DFT results

Formula & Space group & Method & Mean Bader charge (Cs) [e] & Mean Bader charge (Ta) [e] & Mean Bader charge (Br) [e] & Mean Bader charge (F) [e] \\
\hline
Cs2TaBr4F2 & C2/m & r2SCAN+rVV10 & 0.87 & 2.35 & -0.66 & -0.73 \\